DFT results

| Formula | Space group | Theory | Result |
|---|---|---|---|
| MgCdTe2 | R3m | r2SCAN+D3(BJ) | volume of the unit cell (hexagonal axes) 406.6 Å³; number of atoms in the cell 12 |
| MnAl | P4/mmm | DFT (PBEsol) | volume of the unit cell 25.50 Å³; number of formula units Z 1 |